- MnCo3Pt12 (space group P4/mmm): DFT-r2SCAN ħω_p 5.60 eV, root-mean-square Fermi velocity 4.74 ×10⁵ m/s, resistivity–mean free path product (ρλ) 8.46 ×10⁻¹⁶ Ω m², minimum plasma frequency 5.28 eV, max. plasma freq. 5.75 eV, product of bulk resistivity and mean free path (ρ0λ) along the optimal axis 8.03 ×10⁻¹⁶ Ω m²
- orthorhombic FeSi2, -2% biaxial strain in the (010) plane: DSH calculated Eg (direct) 1.597 eV [experiment: unstrained FeSi2 (β, Cmce): smallest direct gap 0.85 eV]
- RbMnSb (space group P4/nmm): PBEsol+DMFT highest long-lived on-site d-electron moment in the paramagnetic (PM) phase 4.707 Bohr magnetons, max. d-shell μ_inst 4.739 Bohr magnetons
- Fe6BP (space group P2_1/m): DFT-r2SCAN mass density 7.22 g/cc, energy relative to competing phases 52 meV atom⁻¹, cohesive energy of the solid 4.87 eV/atom, electronic density of states at the Fermi level N(EF) 0.56 per eV per atom
- K2ZnP2O7 (space group P4_2/mnm), at 300 K: DFT-r2SCAN κph 1.4 W/(m·K), kL (no isotope scattering) 1.5 W/(m·K), lattice thermal conductivity κL for 100 nm grains 1.2 W/(m·K), thermal diffusivity α (lattice only) 0.73 mm²/s, isochoric heat capacity per unit volume 1.99 MJ/(m³ K), anharmonic phonon linewidth as a percentage of phonon frequency (weighted by heat capacity) 4.7
- Ag2TeS3 (space group Cc), Sb on Te's site: DD-RSH-CAM trap level Et − Ev (−/+) 0.64 eV, trap depth Ec − Et (−/+) 1.94 eV
- amorphous Ti69Al25B6: DFT-r2SCAN (remark: a learned potential made the glass; some cells are partly ordered) harmonic heat capacity at 100 K 0.292 kJ/(kg K), harmonic heat capacity at 150 K 0.414 kJ/(kg K), harmonic heat capacity at 200 K 0.483 kJ/(kg K), harmonic heat capacity at 250 K 0.524 kJ/(kg K), harmonic heat capacity at 300 K 0.548 kJ/(kg K), harmonic heat capacity at 400 K 0.576 kJ/(kg K)
- LuNbxTa1−xO4 (x = 0.35) (space group C2/c), statistically disordered mixed crystal: DFT-r2SCAN heat of mixing 0.3 meV atom⁻¹, symmetric Margules parameter W 0.007 eV per shared site, mass density 9.10 g/cc, relative volume deviation from Vegard's law 0.0 %
- BaMgZrSe4 (space group P4/nbm), +2.4% biaxial strain in the (001) plane, other dimensions held: DFT-PBEsol lowest zone-center optical phonon frequency (negative if imaginary) 34.64 cm-1, orientationally averaged electronic relative permittivity εr,∞ 5.189, n∞ (orientational average) 2.278, double refraction (ne − no) -0.072
- Ta2WMo2 (space group Fmm2), (010) surface, 9.1 Å film: DFT-HSE06 electronic density of states near the Fermi level (within about 0.2 eV) 0.544 states/eV per atom
- CaCu2 (space group C2/m): DFT-r2SCAN real part ε1 of the complex permittivity for 633 nm light -7.3, ε2 at 633 nm 7.4
- Zn2(SO3)(SO4) (space group P-1), at 300 K: DFT-r2SCAN median free path of the heat carriers 21 nm, median vg of heat-carrying phonons 2.6 km s⁻¹, median τ of heat-carrying phonons 6.2 ps
- Nb3Cu2 (space group I4/mmm): DFT-r2SCAN formation energy per atom 0.0 eV/atom
- La3Mg2Ga9 (space group Immm): DFT-r2SCAN abs. cross section per particle volume (small sphere in water, 400–700 nm) 11 μm²/μm³, abs. cross section per particle volume (small sphere in water, 700–1350 nm) 4.0 μm²/μm³
- NdCoSi2 (space group Cmcm): r²SCAN with the coupling to phonons Sommerfeld coefficient γ (r2SCAN, SOC-corrected where applicable) 6.86 mJ/(mol K²)
- beta-Ga2O3 (space group C2/m), In on Ga's site next to Li on Ga's site: PBE0 (remark: the host may rearrange around In_Ga–Li_Ga(+1)) trap level Et − Ev (0/+) 1.29 eV
- RbAuS (space group Cmcm): r²SCAN+rVV10 Pugh's ratio B/G 2.16, speed of longitudinal sound waves 2.36 km s⁻¹, transverse elastic wave velocity vt 1.26 km s⁻¹, mean sound velocity vm 1.41 km s⁻¹, ΘD 137 K, glass limit of κ_lat 0.29 W/(m·K)
- Y4NiMn3O12 (space group P-1), transition: Curie: HSE06 fit to orders (remark: from a doubtful fit) MFA Curie temperature from a fit to magnetic orderings calculated with HSE06 192 K, paramagnetic Curie temperature θp by energy-mapping analysis with HSE06 181 K, magnon bandwidth from HSE06 energy mapping 70 meV, spin-wave stiffness D from HSE06 energy mapping 62 meV Å²
- LuNiIn2 (space group Cmcm): DFT-r2SCAN volume per atom 20 Å³ per atom
- Cu3Si (space group Imm2): DFT-r2SCAN real part ε1 of the complex permittivity for 633 nm light -6.4, ε2 at 633 nm 23
- Y4NiRh3 (space group Pmmm): DFT-r2SCAN bare Drude plasma energy 4.64 eV, minimum Drude plasma frequency over polarization directions 3.91 eV, energy of the lowest-lying plasmon 11.37 eV, quasi-static Q_LSPR (−ε1/ε2) at 633 nm 0.47, solar absorptivity of the opaque material 40 %, visible light transmittance of a 10 nm film 45 %
- CaCrP2O7 (space group P-1), at 300 K: r²SCAN+U κL along a in a single 100 nm grain 2.0 W/(m·K), κL ∥ b (within one 100 nm grain) 2.8 W/(m·K), grain-interior phonon thermal conductivity parallel to c at 100 nm grain size 1.4 W/(m·K)
- CoGaRhS4 (space group P4_122): DFT-r2SCAN cobalt 3d occupation number per atom 7.7, occupied Co 3d band center relative to the Fermi level -1.92 eV, gallium 4s occupation number per atom 1.0, occupied Ga 4s band center relative to the Fermi level -8.48 eV, gallium 4p occupation number per atom 1.7, rhodium 4d occupation number per atom 7.8
- SmZrF7 (space group P2_1): DFT-HSE06 (remark: 4f levels left out) calculated band-gap energy 8.4 eV